DFT results

Formula & Symmetry & Method & Result \\
\hline
YbCu2Si2 & I4/mmm & r2SCAN & cell volume V 155.0 Å³; number of formula units Z 2; volume per atom 15.50 Å³ \\
blue gold (In$_{2}$Au) & - & WC & volume of the conventional unit cell (Z = 4) 280.1 Å³ \\
Al$_{3}$Co$_{2}$Ni & P4/mmm & AM05 & cell volume V 68.77 Å³; number of atoms in the cell 6 \\
ordered Sr$_{0.5}$Ca$_{0.5}$CuO$_{2}$ & I4/mmm & PET-OMat-S (machine-learned potential) & cell volume V (16 atoms) 205.4 Å³; volume per atom 12.84 Å³ \\
ordered Ge$_{0.5}$Si$_{0.5}$O$_{2}$ & P2$_{1}$/c & PBE & conventional cell volume 106.4 Å³; number of atoms in the cell 12 \\
CrCuO$_{2}$ & C2/m & PBEsol & volume of the conventional unit cell (Z = 2) 83.75 Å³; volume per atom 10.47 Å³ \\
CuAu2AgIn2 & R3m & r2SCAN & conventional cell volume (hexagonal axes, 18 atoms) 378.8 Å³ \\
SrN$_{6}$ & Fddd & LDA & unit cell volume 771.7 Å³; number of atoms in the cell 56 \\
WBO$_{3}$ & P6$_{3}$22 & r²SCAN+U & volume of the unit cell (Z = 2) 103.7 Å³ \\
PdNi2Ge2Si & P4mm & r²SCAN+rVV10 & unit-cell volume (6 atoms) 82.66 Å³ \\
Ge$_{2}$Nb$_{2}$O$_{7}$ & C2/m & HSE06 & unit-cell volume (22 atoms) 350.3 Å³ \\
Pb2GeO4 & Fddd & PBEsol & conventional cell volume (Z = 8) 904.2 Å³ \\
ordered LaAl$_{0.5}$In$_{0.5}$Se$_{2}$ & Pm & PET-OMat-S (machine-learned potential) & unit cell volume 208.2 Å³; number of atoms in the cell 8 \\
Os2GaAl3 & C2 & r2SCAN & unit cell volume 166.6 Å³; number of atoms in the cell 12 \\
SnSSe & P-3m1 & PBE+D3(BJ) & unit cell volume (Z = 2) 144.2 Å³ \\
InCuCa & P$\bar{6}$2m & PBEsol & conventional cell volume (9 atoms) 192.2 Å³ \\
Ta$_{9}$C$_{8}$S$_{2}$ & R$\bar{3}$m & r²SCAN+rVV10 & unit cell volume (hexagonal axes) 698.8 Å³; number of atoms in the cell 57 \\
AgZrGe & I4/mmm & PBEsol & volume of the conventional unit cell (12 atoms) 215.1 Å³; volume per atom 17.93 Å³ \\
Ti$_{5}$ZrN$_{6}$ & C2/m & PET-OMat-S (machine-learned potential) & unit cell volume (Z = 2) 241.5 Å³ \\
WO2Cl2 & Imm2 & r²SCAN+D4 & cell volume V (Z = 2) 208.2 Å³ \\
In$_{2}$Sc$_{2}$S & R$\bar{3}$m & r2SCAN & unit-cell volume (hexagonal axes, 15 atoms) 338.7 Å³ \\
NbTiCa$_{2}$O$_{6}$ & P4/mmm & PET-OMat-S (machine-learned potential) & conventional cell volume (Z = 1) 125.9 Å³ \\
Fe2AlGe & P4/mmm & OFR2 & cell volume (Z = 1) 45.28 Å³; volume per atom 11.32 Å³ \\
Au$_{2}$YMg & P4/mmm & HSE12s & unit cell volume 82.72 Å³; number of atoms in the cell 4; volume per atom 20.68 Å³ \\
SnCsSb & Pnma & r²SCAN+rVV10 & unit-cell volume 1065 Å³; number of formula units Z 8 \\
A15 SnTa$_{3}$ & - & r2SCAN & unit cell volume (Z = 2) 148.4 Å³; volume per atom 18.55 Å³ \\
yttrium gallium garnet (Ga$_{5}$Y$_{3}$O$_{12}$) & - & HSE06 & conventional cell volume (160 atoms) 1854 Å³ \\
Nb8Sn & I4/mmm & PET-OMat-S (machine-learned potential) & cell volume V 337.4 Å³; number of atoms in the cell 18 \\
NbScB$_{4}$ & P6/mmm & r2SCAN & unit cell volume 57.12 Å³; number of formula units Z 1 \\
NiPt$_{2}$HfGe$_{2}$ & P$\bar{4}$m2 & MACE-MPA-0 (machine-learned potential) & unit cell volume 99.01 Å³; number of atoms in the cell 6 \\
Mg2Cd2SSeTe2 & Pmm2 & PET-MAD-S 1.6+D3(BJ) (machine-learned potential) & conventional cell volume 234.2 Å³; number of formula units Z 1; volume per atom 29.28 Å³ \\
alpha-SnS & - & r²SCAN+D3 & unit-cell volume (8 atoms) 196.6 Å³ \\